First-principles data

compound  space group  theory  remark  result
V4O7F5  P1  r2SCAN+U shifted to the HSE06 gap  -  calculated onset above band gap 0.03 eV; onset of direct absorption at 10 per μm 2.94 eV; direct absorption at 589 nm 0.00 per μm; efficiency of an ideal solar cell 0.5 μm thick by direct absorption 11.4 %
CuFr5O2Se  P4/mmm  r2SCAN+rVV10 shifted to the HSE06 gap  -  calculated onset above band gap 1.49 eV; onset of direct absorption at 10 per μm 3.49 eV; direct absorption at 589 nm 0.044 per μm; efficiency of an ideal solar cell 0.5 μm thick by direct absorption 4.4 %
RhFr2O3  Cmcm  r2SCAN+rVV10 shifted to the HSE06 gap  -  calculated onset above band gap 0.05 eV; onset of direct absorption at 10 per μm 2.09 eV; efficiency of an ideal solar cell 0.5 μm thick by direct absorption 10.0 %
NbAg2RbBr8  P-1  r2SCAN+rVV10 shifted to the HSE06 gap  -  calculated onset above band gap 0.00 eV; onset of direct absorption at 10 per μm 1.31 eV; direct absorption at 589 nm 20 per μm; efficiency of an ideal solar cell 0.5 μm thick by direct absorption 24.6 %
PuNp2K3Te6  C2/m  r2SCAN+rVV10 shifted to the HSE06 gap  -  calculated onset above band gap 0.39 eV; onset of direct absorption at 10 per μm 1.89 eV; direct absorption at 589 nm 21 per μm; efficiency of an ideal solar cell 0.5 μm thick by direct absorption 19.2 %
PaSBr3  C2/m  r2SCAN+rVV10 shifted to the HSE06 gap  -  calculated onset above band gap 0.08 eV; onset of direct absorption at 10 per μm 2.83 eV; direct absorption at 589 nm 0.00 per μm; efficiency of an ideal solar cell 0.5 μm thick by direct absorption 8.2 %
InGdI6  C2  r2SCAN+rVV10 shifted to the HSE06 gap  -  calculated onset above band gap 0.19 eV; onset of direct absorption at 10 per μm 2.83 eV; direct absorption at 589 nm 0.00 per μm; efficiency of an ideal solar cell 0.5 μm thick by direct absorption 11.2 %
PdPt3S4  P42/m  r2SCAN shifted to the HSE06 gap  -  calculated onset above band gap 0.13 eV; onset of direct absorption at 10 per μm 2.01 eV; direct absorption at 589 nm 18 per μm; efficiency of an ideal solar cell 0.5 μm thick by direct absorption 26.7 %
YPmNa2Te4  P2/m  r2SCAN+rVV10 shifted to the HSE06 gap  4f levels left out  calculated onset above band gap 0.99 eV; onset of direct absorption at 10 per μm 2.83 eV; direct absorption at 589 nm 0.12 per μm; efficiency of an ideal solar cell 0.5 μm thick by direct absorption 8.0 %
In5Se5Cl  P2_1/m  r2SCAN+rVV10 shifted to the HSE06 gap  -  calculated onset above band gap 0.21 eV; onset of direct absorption at 10 per μm 2.49 eV; direct absorption at 589 nm 3.2 per μm; efficiency of an ideal solar cell 0.5 μm thick by direct absorption 24.6 %
ScHS  P-6m2  r2SCAN shifted to the HSE06 gap  -  calculated onset above band gap 0.01 eV; onset of direct absorption at 10 per μm 2.71 eV; direct absorption at 589 nm 6.7 per μm; efficiency of an ideal solar cell 0.5 μm thick by direct absorption 28.3 %
BiScS3  R3c  r2SCAN shifted to the HSE06 gap  -  calculated onset above band gap 0.04 eV; onset of direct absorption at 10 per μm 2.94 eV; direct absorption at 589 nm 0.00 per μm; efficiency of an ideal solar cell 0.5 μm thick by direct absorption 12.7 %
Pa2LiKSe5  I4/mcm  r2SCAN+rVV10 shifted to the HSE06 gap  -  calculated onset above band gap 0.00 eV; onset of direct absorption at 10 per μm 0.81 eV; direct absorption at 589 nm 5.4 per μm; efficiency of an ideal solar cell 0.5 μm thick by direct absorption 24.8 %
C21H14BrNO  P-1  r2SCAN+rVV10 shifted to the HSE06 gap  -  calculated onset above band gap 0.03 eV; onset of direct absorption at 10 per μm 2.41 eV; direct absorption at 589 nm 0.00 per μm; efficiency of an ideal solar cell 0.5 μm thick by direct absorption 13.2 %
RbCuSbCl6  P1  r2SCAN+rVV10 shifted to the HSE06 gap  -  calculated onset above band gap 0.05 eV; onset of direct absorption at 10 per μm 5.04 eV; direct absorption at 589 nm 0.00 per μm; efficiency of an ideal solar cell 0.5 μm thick by direct absorption 8.7 %
RhCs2Cl4F2  C2/m  r2SCAN+rVV10 shifted to the HSE06 gap  -  calculated onset above band gap 0.06 eV; onset of direct absorption at 10 per μm 1.89 eV; direct absorption at 589 nm 0.90 per μm; efficiency of an ideal solar cell 0.5 μm thick by direct absorption 15.5 %